Simulation summary

| Formula | Space group | Functional | Result |
|---|---|---|---|
| Be3As2 | Pmma, No. 51 | r²SCAN | volume of the unit cell (10 atoms) 148.7 Å³ |
| Zr6RuBi2 | P-62m, No. 189 | r²SCAN | volume of the unit cell (Z = 1) 203.2 Å³ |
| Sc2FeGaC | P4/mmm, No. 123 | r²SCAN | volume of the unit cell (Z = 1) 74.45 Å³ |
| CrSCl | P-3 | r2SCAN+rVV10 | volume of the unit cell (18 atoms) 346.5 Å³; volume per atom 19.25 Å³ |